Calculations on CuSbTe2 in R-3m, rhombohedral with LDA (remark: doubtful: it includes the strain energy of another functional's geometry) yield a ΔE_f of 0.40 eV/atom.
Calculations on a self-localized electron in La3GaO6 in Cmc21, orthorhombic with r²SCAN yield an E_trap of 0.50 eV, a level depth from the CBM (E_CBM − E) of 2.22 eV and a lattice distortion energy of 1.72 eV.
Calculations on EuAl2As2O7 in R32 with r²SCAN yield an opposite-spin valence band edge below the VBM of 3.87 eV and an opposite-spin conduction band edge above the CBM of 0.06 eV.
Calculations on a disordered solid solution of Cu2MgSiSe0.417S3.583 in Pmn21, orthorhombic with r²SCAN yield an energy of mixing of 2.6 meV/atom, a regular-solution interaction parameter of 0.056 eV per shared site, a crystal density of 3.58 g/cm^3 and a volume expansion relative to Vegard's rule of -0.1 %.
Calculations on VMo2Pd8 in C2/m, monoclinic with r²SCAN yield a V_zz(V) of 1.38 ×10²¹ V/m², a η_Q(V) of 0.70, an absolute value of eQV_zz/h at the vanadium nucleus of 1.74 MHz, a highest nuclear quadrupole resonance frequency of vanadium of 0.353 MHz, a V_zz(Mo) of 1.41 ×10²¹ V/m² and a η_Q(Mo) of 0.16.
With r²SCAN, we obtain for an Au_Pd center in NbRh2Pd in P4/mmm, tetragonal (sublattice concentration 1/8) a lattice constant a of 3.953 Å, a c of 3.792 Å, an average distance from the dopant site to its 12 nearest neighbors of 2.779 Å and a ΔV_atom/V_atom of 0.502 %.
With r²SCAN, we obtain for stannite Cu2CdSnSe4 in I-42m a first-neighbor distance r(Cu–Se) of 2.42 Å, a first-neighbor distance r(Sn–Se) of 2.58 Å and a first-neighbor distance r(Cd–Se) of 2.66 Å.
With r²SCAN, we obtain for Hf2Mn3Ir in R-3m, rhombohedral a magnetic moment of 0.00 μB per atom.